Calculated properties

crystal; symmetry; theory; volume per atom [A^3/atom]
YMnGeO5; No. 2; r²SCAN+U; 11.8
ZrTiAl2; P4/mmm; PET-OMat-S (machine-learned potential); 17.8
C20H20N2NiO10; No. 2; r²SCAN+rVV10; 8.9
Pb3GeBr6Cl2; No. 12; r²SCAN+rVV10; 33.2